{"formula": "L10 NiFe", "case": "under an applied pressure of 4 GPa", "xc": "EAM (force field)", "lowest ω_opt(Γ) (< 0 if imaginary) [cm⁻¹]": 391.3}
{"formula": "Te2P2S", "sg": "R-3m", "xc": "PET-OMat-S+D3(BJ) (machine-learned potential)", "lowest ω_opt(Γ) (< 0 if imaginary) [cm⁻¹]": 61.82}
{"formula": "AuZnV6", "sg": "Pm-3", "xc": "MACE-MPA-0 (machine-learned potential)", "lowest ω_opt(Γ) (< 0 if imaginary) [cm⁻¹]": 72.73}
{"formula": "SrAgSn", "sg": "P63/mmc", "xc": "r2SCAN+SOC", "remark": "doubtful: it relaxed to a cell whose proportions differ from the given one's by over 8%", "lowest ω_opt(Γ) (< 0 if imaginary) [cm⁻¹]": 38.56}
{"formula": "BeMg3STe3", "sg": "R3m", "xc": "GGA-PBEsol", "lowest ω_opt(Γ) (< 0 if imaginary) [cm⁻¹]": 56.57, "mean clamped-ion dielectric constant": 5.911, "polarization-averaged long-wavelength refractive index": 2.431, "extraordinary minus ordinary refractive index": -0.021}
{"formula": "V2ZrC2", "sg": "Immm", "xc": "MACE-MPA-0 (machine-learned potential)", "lowest ω_opt(Γ) (< 0 if imaginary) [cm⁻¹]": 131.2}
{"formula": "ordered PbSe0.5Te0.5", "sg": "P4/nmm", "case": "+2.4% biaxial strain parallel to (001)", "xc": "PET-OMat-S (machine-learned potential)", "lowest ω_opt(Γ) (< 0 if imaginary) [cm⁻¹]": -58.62}
{"formula": "IrAg5", "sg": "Cmmm", "xc": "PET-OMat-S (machine-learned potential)", "lowest ω_opt(Γ) (< 0 if imaginary) [cm⁻¹]": 94.32}
{"formula": "Au5YBa2S6", "sg": "C2/m", "case": "constrained to the Ba2YAg5S6 lattice", "xc": "r2SCAN meta-GGA", "lowest ω_opt(Γ) (< 0 if imaginary) [cm⁻¹]": -40.47}
{"formula": "Ga2FeMn", "sg": "Fm-3m", "xc": "HSE06 hybrid DFT", "lowest ω_opt(Γ) (< 0 if imaginary) [cm⁻¹]": 139.8}
{"formula": "rock salt YN", "case": "+1% biaxial strain parallel to (001)", "xc": "vdW-DF", "lowest ω_opt(Γ) (< 0 if imaginary) [cm⁻¹]": 160.0}
{"formula": "ordered Mg0.4Zn0.6Se", "sg": "I-4m2", "xc": "WC", "lowest ω_opt(Γ) (< 0 if imaginary) [cm⁻¹]": 37.57}
{"formula": "RuSrP", "sg": "P4/nmm", "xc": "MACE-MPA-0 (machine-learned potential)", "lowest ω_opt(Γ) (< 0 if imaginary) [cm⁻¹]": 82.33}
{"formula": "Cu3AgIr", "sg": "Cm", "case": "+2.4% biaxial strain parallel to (001)", "xc": "r2SCAN meta-GGA", "lowest ω_opt(Γ) (< 0 if imaginary) [cm⁻¹]": 51.82}
{"formula": "ordered Cd0.75Zn0.25Se", "sg": "I-42m", "xc": "HSE06 hybrid DFT", "lowest ω_opt(Γ) (< 0 if imaginary) [cm⁻¹]": 50.18}
{"formula": "β-InSe", "sg": "P63/mmc", "case": "-0.5% uniaxial strain along [11-20]", "xc": "r2SCAN+D3(BJ)", "lowest ω_opt(Γ) (< 0 if imaginary) [cm⁻¹]": 16.63}
{"formula": "TaTe2", "sg": "R3m", "xc": "rVV10", "lowest ω_opt(Γ) (< 0 if imaginary) [cm⁻¹]": 95.26}
{"formula": "Ti2Si5C7", "sg": "R3m", "xc": "GGA-PBEsol", "lowest ω_opt(Γ) (< 0 if imaginary) [cm⁻¹]": 48.85}
{"formula": "ordered Ga2S2Te0.5Se0.5", "sg": "Imm2", "case": "constrained to the Al4S4TeSe lattice", "xc": "GGA-PBEsol", "lowest ω_opt(Γ) (< 0 if imaginary) [cm⁻¹]": 50.48, "mean clamped-ion dielectric constant": 6.271, "polarization-averaged long-wavelength refractive index": 2.504}
{"formula": "PdMoHf2", "sg": "P4/mmm", "xc": "MACE-MPA-0 (machine-learned potential)", "lowest ω_opt(Γ) (< 0 if imaginary) [cm⁻¹]": 73.58}
{"formula": "NbSe", "sg": "P63/mmc", "xc": "HISS", "lowest ω_opt(Γ) (< 0 if imaginary) [cm⁻¹]": 142.6}
{"formula": "PtTa7", "sg": "I4/mmm", "case": "-1% [100] uniaxial strain", "xc": "r2SCAN meta-GGA", "lowest ω_opt(Γ) (< 0 if imaginary) [cm⁻¹]": 100.5}
{"formula": "Ta5Ru", "sg": "Cmmm", "case": "+1.5% uniaxial strain along [100]", "xc": "GGA-PBEsol", "lowest ω_opt(Γ) (< 0 if imaginary) [cm⁻¹]": 104.7}
{"formula": "In5AlP4Sb2", "sg": "P3m1", "case": "+1.5% uniaxial strain along [1-100]", "xc": "GGA-PBEsol", "lowest ω_opt(Γ) (< 0 if imaginary) [cm⁻¹]": 24.48}